Simulation summary

- TaZrInAl in P4mm: r2SCAN+SOC unit cell volume (4 atoms) 76.48 Å³, volume per atom 19.12 Å³
- CuCr2O4 in I41/amd: r2SCAN+U unit cell volume (Z = 4) 284.5 Å³
- Au3Pd3Ti2 in R32: r2SCAN meta-GGA unit cell volume (hexagonal axes, 24 atoms) 388.3 Å³
- In2GaAlP3Bi in Cm: MACE-MPA-0 (machine-learned potential) unit cell volume 423.3 Å³, number of atoms in the cell 16, volume per atom 26.45 Å³
- Mo2SiTc in P42/n: DFT (PBEsol) unit cell volume (Z = 8) 461.8 Å³
- CuLa4Ru in Cmmm: r2SCAN meta-GGA unit cell volume 401.2 Å³, number of atoms in the cell 12
- As3Cs2PRu4 in Amm2: SevenNet-l3i5 (machine-learned potential) unit cell volume 494.2 Å³, number of formula units Z 2, volume per atom 24.71 Å³
- NaZn4As3 in R-3m: r2SCAN meta-GGA unit cell volume (hexagonal axes) 485.0 Å³, number of formula units Z 3
- NaPt2Se3 in P63mc: r2SCAN+rVV10 unit cell volume 534.0 Å³, number of formula units Z 4
- O4SnTi in P312: LDA+U (remark: doubtful: it relaxed to a cell whose proportions differ from the given one's by over 8%) unit cell volume 265.1 Å³, number of atoms in the cell 12
- C4CsCu2K in P4/mmm: SevenNet-0 (machine-learned potential) unit cell volume 418.4 Å³, number of formula units Z 2
- PdPt3Si2 in C222: PET-MAD-S 1.6 (machine-learned potential) (remark: doubtful) unit cell volume 184.3 Å³, number of formula units Z 2
- Ti3NbN5 in Cmcm: r2SCAN meta-GGA unit cell volume (36 atoms) 376.2 Å³
- ordered CdSe0.75S0.25 in P-43m: DFT (PBEsol) unit cell volume (8 atoms) 218.7 Å³
- InMg2N4Sb in Pc: r2SCAN meta-GGA unit cell volume 223.4 Å³, number of atoms in the cell 16, volume per atom 13.96 Å³
- indium monobromide (InBr) in Pm-3m: rev-vdW-DF2 unit cell volume (Z = 1) 61.46 Å³
- Ga2NP in P1: DFT (PBEsol) (remark: doubtful: it relaxed to a cell whose proportions differ from the given one's by over 8%) unit cell volume 122.0 Å³, number of formula units Z 2
- Ga3MnSr in Pm-3m: SevenNet-l3i5 (machine-learned potential) unit cell volume (Z = 1) 107.6 Å³
- fluorite-type CoSi2 in Fm-3m: DFT (PBEsol) unit cell volume 149.9 Å³, number of atoms in the cell 12
- MoTi3 in P4/nmm: DFT (PBEsol) unit cell volume 128.8 Å³, number of formula units Z 2
- AsMnPt5 in P4/mmm: SevenNet-l3i5 (machine-learned potential) unit cell volume (Z = 1) 113.6 Å³
- Mg3HfCu8 in P3m1: r2SCAN meta-GGA unit cell volume 168.1 Å³, number of atoms in the cell 12
- ZrIr2Pt in P4/mmm: PET-OMAD-S (machine-learned potential) unit cell volume (Z = 1) 61.43 Å³
- B1 scandium(III) nitride: r2SCAN+rVV10 unit cell volume (8 atoms) 91.24 Å³